When 2H-BaMnO3 (P63/mmc) is calculated with DFT (r2SCAN) (remark: not the ground state), the E_f is -2.62 eV atom⁻¹.
When ZnTe, doped with 10^17.1 cm⁻³ As, grown at 700 °C with anion share 0.5 is calculated with HSE (33% exact exchange) defect energies in mass action (remark: an upper limit), the log10 of the compensating charge density in e/cm³ is 12.
When NaCsAs2O6 (C2, #5) is calculated with DFT (r2SCAN), the E_f is -1.61 eV atom⁻¹.
When anti-CdI2-type tantalum hemicarbide is calculated with r2SCAN+rVV10, from the optical spectrum, the conduction-electron plasma energy is 3.87 eV.
When Mn6Lu2O9 (Cmcm, #63) is calculated with r2SCAN+U, the maximum magnetic moment on an individual atom is 4.26 Bohr magnetons, the saturation magnetization is 0.59 T and the energy of the lowest non-ferromagnetic order relative to the ferromagnetic state is -42.8 meV per magnetic atom.
When Ti7C4O4 (P3m1) is calculated with r2SCAN+rVV10, from the Fermi surface, the average Drude plasma frequency is 3.61 eV.
We ran DFT (r2SCAN) on SrAl2Se4 (I422) and found that its mass density is 4.01 g cm⁻³, its formation energy ΔE_cp relative to the most competing phases is 16 meV/atom and its cohesive energy of the solid is 4.19 eV atom⁻¹.
When GaN, doped with 10^15.8 cm⁻³ Mg, grown at 1100 °C with anion share 1 and 10^0 bar of hydrogen, annealed at 860 °C is calculated with r2SCAN (remark: hydrogen from H2 or its compound with the anion, whichever gives it the lower chemical potential), the Fermi energy at room temperature is 0.259 eV and the acceptor ionization energy is 0.218 eV.
When Mn2Sr7O10 (R-3m, #166) is calculated with DFT (r2SCAN), the atomic volume is 15.7 Å3/atom.
We ran r2SCAN with spin-orbit coupling on Lu3YTeSe5 (P1) and found that its r2SCAN valence-band split-off energy is 0.583 eV, its r2SCAN spin splitting at the valence band maximum is 3 meV, its r2SCAN Rashba coefficient α_R at the valence band maximum is 0.17 eV Å, its uniaxial share of the spin texture around the valence band maximum, calculated with r2SCAN is 100 % and its overall single-axis fraction of the VBM spin texture (r2SCAN) is 99 %.
When Mo6W (C2/m, #12) is calculated with DFT (PBE), the length of lattice vector a is 18.19 Å, the cell length b is 4.475 Å, the lattice constant c is 2.743 Å, the mass density is 11.36 g cm⁻³, the avg. NN distance r_NN is 2.739 Å and the angle between the a and c axes of the conventional cell is 95.80 °.
We ran HSE06+D3 on PbBaI2Cl2 (P-4m2, #115) and found that its atomic volume is 36.7 Å3/atom.